First-principles data

Formula; Space group; Functional; Remark; Result
Au4 Ni1 Pt5; P4/mmm; PBEsol; another spin order may be lower; total spin moment per formula unit 1.50 μB
Co1 S1; Cccm; r2SCAN; -; total magnetic moment 0.00 μB per formula unit
rock-salt MgS; Fm-3m; r2SCANh; -; net magnetisation 0.00 μB per formula unit
Co4 Fe7 Ga1; P4/mmm; r2SCAN; -; net moment 25.42 μB/formula unit
Al1 H5 Sr1; Pbcm; r2SCAN; -; total magnetic moment 0.00 μB per formula unit
Ag1 Fe2 Mg3; P4/mmm; HSE06; another spin order may be lower; net moment per formula unit 5.90 μB
O8 Sb3 Zn1; P4̄2₁m; r2SCAN; -; net magnetic moment 0.00 μB per formula unit
Td-WTe₂; -; PBE0; -; net magnetisation 0.00 μB per formula unit